{"formula": "CoIr5", "sg": "C2/m", "xc": "DFT (r2SCAN)", "bulk modulus [GPa]": 336}
{"formula": "IrGa/β-Ga2O3(001) interface", "xc": "r2SCAN with HSE06 band edges", "remark": "this method failed its lab check", "electron barrier [eV]": 1.43, "hole barrier [eV]": 2.76}
{"formula": "Be2HgZnSe4", "sg": "Cm", "case": "sheared by +3.6% between the [100] and [010] axes", "xc": "EV93", "theoretical band gap [eV]": 1.6}
{"formula": "Pd13Si2", "sg": "P-1", "case": "(131) facet", "xc": "DFT (r2SCAN)", "work function [eV]": 5.0}
{"formula": "Y12Ni6Sb", "sg": "Im-3", "xc": "DFT (r2SCAN)", "field gradient Vzz (Y) [×10²¹ V/m²]": -4.99, "field gradient's asymmetry (Y)": 0.42, "field gradient Vzz (Ni) [×10²¹ V/m²]": 6.49, "field gradient's asymmetry (Ni)": 0.95, "quadrupole coupling size (Ni) [MHz]": 25.4, "highest NQR line (Ni) [MHz]": 14.5}
{"formula": "Sr2CaBN3", "sg": "P4/mmm", "case": "N vacancy, site 1a at 0 0 0", "xc": "hybrid DFT (HSE06)", "remark": "further charges may be stable", "transition level above valence band (+3/+2) [eV]": 0.40, "transition level below conduction band (+3/+2) [eV]": 1.30, "transition level above valence band (+2/+1) [eV]": 1.23, "transition level below conduction band (+2/+1) [eV]": 0.47, "transition level above valence band (+1/0) [eV]": 1.70, "transition level below conduction band (+1/0) [eV]": 0.00}
{"formula": "Zn3AlO4", "sg": "I-42m", "xc": "hybrid DFT (HSE06)", "theoretical band gap [eV]": 0.0}
{"formula": "wurtzite-derived beryllium silicon nitride", "case": "-1.5% biaxial strain parallel to (001)", "xc": "PET-OMAD-S (machine-learned potential)", "energy relative to the unstrained cell [meV/atom]": 7.153, "mean in-plane stress, positive in tension [GPa]": -9.330}